Simulation summary

Q: What does r2SCAN+rVV10 give for TcBr4 (space group P2/c, no. 13)?
A: The distance to the next valence band of its spin is 0.00 eV.

Task: estimate the DFT-r2SCAN result for V5Cr3 (space group P4/mmm).
Answer: electrons per atom (filled shells, V 3d) 3.9, band centre from the Fermi level (filled shells, V 3d) -1.51 eV, electrons per atom (filled shells, Cr 3d) 5.2 and band centre from the Fermi level (filled shells, Cr 3d) -1.61 eV

Q: What does r2SCAN+rVV10 with HSE06 band edges give for a Cmcm SnSe(010)/F-43m BeSe(110) stack?
A: The valence offset (film less substrate) is 1.94 eV and the conduction offset (film less substrate) is -0.91 eV.

Q: What does DFT-PBEsol give for Mn at the vanadium position (Mn_V) in MgVGaO4 (space group Imma, no. 74) (1 in 4)?
A: The density of states within about 0.4 eV of the Fermi level is 0.362 states/eV per atom, the spin polarisation near the Fermi level is 92.73 %, the net spin moment of the cell is 9.973 μB and the largest spin moment on one atom is 3.647 μB.

Task: estimate the DFT-r2SCAN result for Ti4SnSiC2 (space group P-6m2, no. 187).
Answer: interband ε2 (0.5 eV) 41, interband ε2 (0.75 eV) 28, interband ε2 (1 eV) 28, interband ε2 (1.25 eV) 21, interband ε2 (1.5 eV) 19 and interband ε2 (2 eV) 17

Q: What does DFT-r2SCAN give for Na2ErWO4(PO4) (space group Ibca, no. 73)?
A: The electron effective mass is 3.90 electron masses.

Q: What does DFT-r2SCAN give for V6MoCr (space group Cmmm, no. 65)?
A: The formation energy is -0.02 eV per atom.

Task: estimate the DFT-r2SCAN result for PbHF3 (space group P2_1/m, no. 11).
Answer: mean Bader charge (Pb) 1.65 e, mean Bader charge (H) 0.74 e and mean Bader charge (F) -0.80 e

Task: estimate the DFT-r2SCAN result for the Sr2Pt3ZnGe4 (001) surface (space group P-4m2, no. 115) (Sr-terminated, with Pt beneath and, on the other side, Ge-terminated, with PtZn beneath).
Answer: mean surface energy 1.18 J/m² and mean tensile surface stress averaged over directions -0.3 N/m

Q: What does DFT-PBEsol give for AgInTe2 (space group P2_1, no. 4)?
A: The energy relative to the Pna21 order is 27.88 meV/atom.

Task: estimate the DFT-r2SCAN result for cubic La2O3 (space group Ia-3, no. 206).
Answer: isochoric specific heat at 298 K 0.332 J/(g K)

Q: What does rVV10 give for MnTaSe3 (space group P2_1/m, no. 11)?
A: The lattice constant a is 7.017 Å, the lattice constant b is 3.460 Å, the lattice constant c is 9.363 Å, the density is 7.367 g/cm³, the mean distance to the nearest neighbour is 2.540 Å and the β of the conventional cell is 110.3 °.

Task: estimate the DFT-r2SCAN result for Ba2Eu3Si7 (space group P-62m, no. 189).
Answer: volume 25.4 Å³ per atom

Task: estimate the DFT-r2SCAN result for LiYSe2 (space group R-3m).
Answer: electronic permittivity 6.01, ionic permittivity 12.7, refractive index 2.45, birefringence 0.214, reflectance below the gap 0.177 and electronic polarisability 13.9 Å³ per formula unit

Task: estimate the r2SCAN + spin-orbit coupling result for CuSn2As3 (space group Cc, no. 9) (remark: The undoped crystal's own electrons and holes change the coefficient by 10 μV/K or more up to 10¹⁹ per cm³ at 300 K, up to 10²⁰ at 600 K and up to 10²⁰ at 900 K, and the second set's often at heavier doping and lower temperature too. Those values, of which some even have their sign reversed, hang on the overlap, and on giving electrons and holes the same relaxation time. r2SCAN can close a real gap).
Answer: undoped conductivity over relaxation time (best conducting, 300 K) 4.4 ×10¹⁸ per Ω m s, undoped conductivity over relaxation time (best conducting, 600 K) 11 ×10¹⁸ per Ω m s, undoped conductivity over relaxation time (best conducting, 900 K) 18 ×10¹⁸ per Ω m s, undoped conductivity over relaxation time (second, 300 K) 2.1 ×10¹⁸ per Ω m s, undoped conductivity over relaxation time (second, 600 K) 6.2 ×10¹⁸ per Ω m s and undoped conductivity over relaxation time (second, 900 K) 12 ×10¹⁸ per Ω m s

Task: estimate the r2SCAN+U result for Cs2SrV3F12 (space group C2/m, no. 12).
Answer: calculated least direct gap 0.31 eV

Q: What does SCAN+rVV10 give for Y2NiCu (space group Amm2, no. 38)?
A: The density of states within about 0.2 eV of the Fermi level is 0.629 states/eV per atom and the mean Fermi velocity is 4.292 10⁵ m/s.

Q: What does r2SCAN+U give for Ca2MnO4 (space group I4/mmm, no. 139)?
A: The electron mass (in the ab plane) is 0.29 m_e.

Q: What does HSE06 + spin-orbit coupling give for free holes in RbSn2Br5 (space group I4/mcm, no. 140)?
A: The Seebeck coefficient at 300 K (doping 1e+18 per cm³) is 668 μV/K, the Seebeck coefficient at 300 K (doping 1e+19 per cm³) is 470 μV/K, the Seebeck coefficient at 300 K (doping 1e+20 per cm³) is 275 μV/K and the Seebeck coefficient at 300 K (doping 1e+21 per cm³) is 102 μV/K.

Q: What does DFT-r2SCAN give for Ni4Al3Si (space group P4/mmm, no. 123)?
A: The states at the Fermi level is 0.33 per eV per atom.

Task: estimate the HISS result for Ca4LaB3O10 (space group Cm, no. 8).
Answer: calculated widest gap near the Fermi level 6.920 eV and calculated gap between filled and empty levels 6.920 eV

Task: estimate the DFT-r2SCAN result for Ba2CaCu2 (space group P4/mbm, no. 127).
Answer: interband ε2 (3 eV) 5.6 and interband ε2 (5 eV) 2.5

Q: What does DFT-r2SCAN give for YbCl2 (space group Pbca, no. 61)?
A: The energy above hull is 0.0 meV/atom, the cohesive energy is 4.16 eV/atom, the density is 5.44 g/cm³ and the formation energy with spin-orbit coupling is -2.577 eV/atom.
In the lab, it shows a density of 5.303 g/cm³ (SrI2 type, 298 K, X-ray diffraction) and a formation enthalpy of -191.1 kcal/mol, or -2.762 eV/atom (298 K).

Task: estimate the r2SCAN+rVV10 result for C20H20N4 (space group P-1, no. 2).
Answer: electron density of states mass 6.7 m_e, effective density of conduction states at 300 K 4.3e+20 per cm³, distance to the next conduction band 0.20 eV, hole mass 22 m_e, hole density of states mass 13 m_e and effective density of valence states at 300 K 1.1e+21 per cm³

Task: estimate the DFT-HSE06 result for PdNiAs (space group P-62m, no. 189).
Answer: lowest optical phonon at the zone centre (negative if imaginary) 95.46 cm⁻¹

Task: estimate the r2SCAN shifted to the HSE06 gap result for ordered Ge0.4375Si0.5625 (space group P1, no. 1).
Answer: refractive index at long wavelengths 3.50, electronic permittivity 12.2, refractive index at 589 nm 4.10, birefringence at long wavelengths 0.007, birefringence at 589 nm 0.033 and onset of direct absorption at 1 per μm 2.35 eV

Task: estimate the DFT-r2SCAN result for jeppeite (K2Ti6O13) (space group C2/m).
Answer: hole mass (along b) 3.5 m_e and hole mass (at 11° from the normal to the bc plane) 32 m_e

Task: estimate the DFT-r2SCAN result for Cs3SeO4F (space group I4/mcm, no. 140).
Answer: electron effective mass 0.55 electron masses

Task: estimate the r2SCAN+U shifted to the HSE06 gap result for Co3TiO8 (space group P6_3mc, no. 186).
Answer: calculated onset above band gap 0.00 eV, onset of direct absorption at 10 per μm 2.94 eV, direct absorption at 589 nm 0.00 per μm and efficiency of an ideal solar cell 0.5 μm thick by direct absorption 11.1 %

Task: estimate the r2SCAN+rVV10 result for I4/mcm Zr2Ni(211) deposited on Fm-3m KBr(100) (remark: this method failed a lab check: work of separation).
Answer: work of separation 0.572 J/m²

Task: estimate the DFT-r2SCAN result for NbPSe (space group Immm, no. 71).
Answer: plasma energy 3.0 eV, root mean square Fermi speed 0.42 ×10⁶ m/s, coupling weighted logarithmic mean phonon energy 24 meV, coupling weighted root mean square phonon energy 28 meV, lambda times mean square phonon energy 330 meV² and phonon energy below which half of lambda lies 24 meV

Q: What does DFT-r2SCAN give for Tc2Ag2Zn (space group P-3m1, no. 164) (no spin)?
A: The volume is 15.3 Å³ per atom.